{"compound": "AuLaO2 (gold lanthanum oxide)", "space_group": "No. 194", "method": "DFT-r2SCAN", "cell volume V [Å³]": 127.9, "number of atoms in the cell": 8}
{"compound": "ZrGeO4", "space_group": "No. 65", "method": "MACE-MPA-0 (machine-learned potential)", "cell volume V [Å³]": 138.4, "number of formula units Z": 2}
{"compound": "K6CrSbTe3", "space_group": "No. 186", "method": "r2SCANh", "cell volume V (22 atoms) [Å³]": 878.2}
{"compound": "Fe2VAl", "space_group": "Cmmm", "method": "DFT-r2SCAN", "cell volume V (Z = 4) [Å³]": 181.9}
{"compound": "CsNaAg2Po2", "space_group": "No. 164", "method": "r2SCAN+rVV10", "cell volume V [Å³]": 192.9, "number of atoms in the cell": 6}
{"compound": "CuBS2", "space_group": "No. 161", "method": "DFT-r2SCAN", "cell volume V (hexagonal axes, Z = 18) [Å³]": 1278, "volume per atom [Å³]": 17.75}
{"compound": "MoFe2InN", "space_group": "P4/mmm", "method": "DFT-r2SCAN", "cell volume V [Å³]": 64.15, "number of formula units Z": 1, "volume per atom [Å³]": 12.83}
{"compound": "wurtzite BeSe", "space_group": "P63mc", "method": "r2SCAN+rVV10", "cell volume V (Z = 2) [Å³]": 68.28}
{"compound": "delafossite CuScO2", "space_group": "No. 166", "method": "DFT-PBE", "cell volume V (hexagonal axes) [Å³]": 156.7, "number of formula units Z": 3}
{"compound": "YSc3Pd8Cu4", "space_group": "Immm", "method": "PET-OMat-S (machine-learned potential)", "cell volume V [Å³]": 510.3, "number of atoms in the cell": 32}
{"compound": "SnHfSi2O8", "space_group": "No. 12", "method": "DFT-r2SCAN", "cell volume V (Z = 2) [Å³]": 239.9}
{"compound": "ZrMo2N3", "space_group": "R32", "method": "r2SCAN+D3(BJ)-ATM", "cell volume V (hexagonal axes, Z = 6) [Å³]": 379.4}
{"compound": "rutile-type TeO2", "method": "MACE-MPA-0 (machine-learned potential)", "cell volume V [Å³]": 90.21, "number of atoms in the cell": 6}
{"compound": "TaMo2Se2Te4", "space_group": "No. 156", "method": "DFT (LDA)", "cell volume V [Å³]": 210.7, "number of formula units Z": 1}
{"compound": "Rh2HfAl", "space_group": "Fm-3m", "method": "DFT-r2SCAN", "cell volume V (16 atoms) [Å³]": 245.6}
{"compound": "intermetallic VFe5Cu2", "space_group": "No. 139", "method": "DFT-PBEsol", "remark": "doubtful", "cell volume V (Z = 2) [Å³]": 180.8, "volume per atom [Å³]": 11.30}
{"compound": "LiAl3SiAs2", "space_group": "P3m1", "method": "DFT-r2SCAN", "cell volume V (Z = 1) [Å³]": 143.6}
{"compound": "CaFePtSi2 (calcium iron platinum silicide)", "space_group": "No. 119", "method": "DFT (LDA)", "cell volume V [Å³]": 154.6, "number of atoms in the cell": 10, "volume per atom [Å³]": 15.46}
{"compound": "GaScNAs", "space_group": "No. 156", "method": "DFT-PBEsol", "cell volume V [Å³]": 71.46, "number of formula units Z": 1}
{"compound": "intermetallic Fe3Pb4", "space_group": "No. 12", "method": "DFT-r2SCAN", "cell volume V [Å³]": 303.2, "number of atoms in the cell": 14}
{"compound": "intermetallic Ti2In", "space_group": "No. 139", "method": "DFT-PBEsol", "cell volume V (Z = 2) [Å³]": 108.5, "volume per atom [Å³]": 18.09}
{"compound": "intermetallic Ca3Mg2Ni13", "space_group": "No. 166", "method": "DFT-r2SCAN", "cell volume V (hexagonal axes) [Å³]": 743.0, "number of atoms in the cell": 54}
{"compound": "KTlAl2F8", "space_group": "Cmmm", "method": "vdW-DF-cx", "cell volume V (24 atoms) [Å³]": 325.6, "volume per atom [Å³]": 13.56}
{"compound": "intermetallic Be2Ta", "space_group": "No. 191", "method": "LAK", "cell volume V (3 atoms) [Å³]": 34.82}